Computed values

[r2SCAN] NdPt2Si2 (P4/nmm) (remark: 4f moments left out): total magnetic moment = 0.00 μB per formula unit
[PBEsol+SOC] Fe5Pt2 (C2/m): magnetic moment = 13.86 μB/formula unit
[WC] Fe2Mn (P-3m1) (remark: another spin order may be lower): magnetic moment = 4.96 μB/formula unit
[r2SCAN] AlFe2MnO12Y4 (P21/c) (remark: the magnetic order is undecided): net magnetic moment = 4.0 μB/formula unit
[r2SCAN] BaCoN (Pnma): net magnetic moment = 0.00 μB/formula unit
[r²SCANh] CaO4Ru (I41/amd): magnetic moment = 0.00 μB/formula unit
[r2SCAN] ErCu8Al4 (I4/mmm) (remark: 4f moments left out): magnetic moment per formula unit = 0.00 μB
[LDA] VN4 (P-1) (remark: not the ground state): magnetic moment = 1.53 μB per formula unit
[PBEsol] TiCr2Mo3N6 (P-31m) (remark: another spin order may be lower): magnetic moment = 1.84 μB per formula unit
[r2SCAN] Al2NbTi3 (P-3m1): total magnetic moment = 0.17 μB per formula unit
[r2SCAN] Fe3Pt (P4/mmm): total magnetic moment = 9.16 μB/formula unit
[LDA] manganous bromide (MnBr2) (P-3m1) (remark: in its own antiferromagnetic order): magnetic moment = 0.00 μB/formula unit
[r2SCAN] Co2CuHf (P4/mmm): total magnetic moment per formula unit = 0.85 μB
[revPBE] AgCo (R-3m) (remark: another spin order may be lower): total spin moment = 1.72 μB per formula unit
[PBE] CoCuIn2 (P4/mmm) (remark: not the ground state): total magnetic moment = 0.65 μB/formula unit
[PBEsol] RhCo2Ni (Pmm2) (remark: another spin order may be lower): net moment per formula unit = 4.84 μB
[r2SCAN] BaO6SrZr2 (Pmn21): net magnetic moment = 0.00 μB per formula unit
[r2SCAN] O6SnSr2W (P-1): total spin moment = 0.00 μB/formula unit
[r2SCAN] CaLa2Se4 (I-42d): total magnetic moment per formula unit = 0.00 Bohr magnetons
[r2SCAN] Gd12BiTa3O28 (C2/m) (remark: the magnetic order is undecided): magnetic moment = 28.00 μB/formula unit
[r2SCAN] B2CPmPt2 (I4/mmm) (remark: 4f moments left out): net magnetic moment = 0.00 μB/formula unit
[r2SCAN] Mn6Sc2S9 (P-31m): total magnetic moment = 0.00 μB per formula unit
[HSE06] Ru4VZr3 (Im-3m) (remark: another spin order may be lower): magnetic moment = 2.05 μB per formula unit
[r2SCAN] Mo3Na2O12Ti (R3): net moment per formula unit = 0.00 μB
[PBE+U] HfO8V2Zr (C222) (remark: another spin order may be lower): net magnetic moment = 2.00 μB per formula unit
[LDA] Au2PtTi (P4/mmm) (remark: another spin order may be lower): net moment = 1.08 μB/formula unit
[r²SCAN+U] lead nickelate (PbNiO3) (P63/mmc): magnetic moment = 0.00 μB/formula unit
[r²SCAN+rVV10] CuS5Sn2U (Cmc21): net magnetic moment = 0.00 μB per formula unit
[r2SCAN] B2CoFe (Pmc21) (remark: the magnetic order is undecided): total magnetic moment = 0.00 μB per formula unit
[r2SCAN] magnesium zirconium trioxide (MgZrO3) (R3c): net magnetic moment = 0.00 μB per formula unit
[rev-vdW-DF2] ITeV (P21/m): magnetic moment = 2.00 μB per formula unit
[r2SCAN] PTe3Ti (R-3) (remark: another spin order may be lower): total spin moment per formula unit = 1.04 μB